First-principles data

r²SCAN run on Ag3KO2 in No. 72 finished: conventional cell volume = 434.6 Å³, number of atoms in the cell = 24
r²SCAN run on RuV2CoO6 in No. 146 (remark: doubtful) finished: cell volume (hexagonal axes, 30 atoms) = 298.2 Å³, volume per atom = 9.940 Å³
GGA-PBEsol run on SnIn in No. 123 finished: cell volume V (2 atoms) = 52.29 Å³
MACE-MPA-0 (machine-learned potential) run on Ag2PdMg4 in No. 166 finished: cell volume (hexagonal axes, 21 atoms) = 412.9 Å³